First-principles data

Within HSE06, KAgSnF$_6$ [P312, no. 149] is found to have a calculated smallest direct gap of 4.517 eV.